First-principles data

DFT-r2SCAN gives Mg$_2$Ir$_5$GeB$_2$ in #127 a bulk modulus of 245 GPa.

DFT-r2SCAN gives Ca$_2$Pt$_4$Ga$_3$As in #115 a bulk modulus of 119 GPa.

DFT-r2SCAN gives La$_2$Pt$_6$SiB in #107 a bulk modulus of 162 GPa.

DFT-r2SCAN gives Fe$_2$CuGa in #139 a bulk modulus of 156 GPa.

DFT-r2SCAN gives Na3Mg(CO3)(PO4) in P21/m a bulk modulus of 69 GPa.

r2SCAN+U gives Cu$_2$NiSiO$_5$ in #12 a bulk modulus of 132 GPa.

DFT-r2SCAN gives KNa$_2$AuO$_2$ in #58 a bulk modulus of 37 GPa.

DFT-r2SCAN gives γ-sodium hexafluorozirconate a bulk modulus of 46 GPa.

DFT (LDA) gives antiferroelectric potassium cyanide a bulk modulus of 22 GPa. Measurements on KCN (cubic, Fm-3m) find a bulk modulus of 14.3 GPa (single crystal, 298 K, derived from single-crystal elastic constants).

DFT-r2SCAN predicts that beta-yttrium fluoride has a bulk modulus of 123 GPa.

DFT-r2SCAN gives RbPO$_3$ (rubidium metaphosphate) in #114 a bulk modulus of 26 GPa.

DFT-r2SCAN gives CuNiO$_3$ in #161 a bulk modulus of 219 GPa.

r2SCAN+rVV10 gives Ca$_6$IrTe$_2$ in #189 a bulk modulus of 39 GPa.

DFT-r2SCAN predicts that KCuZrSe$_3$ in #63 has a bulk modulus of 37 GPa.

DFT-r2SCAN gives KAgF$_4$ (potassium tetrafluoroargentate(III)) in #140 a bulk modulus of 28 GPa.

DFT-HSE06 gives B2 cobalt aluminide a bulk modulus of 117 GPa. Experiment gives CoAl (Pm-3m) a bulk modulus of 162 GPa (CsCl type).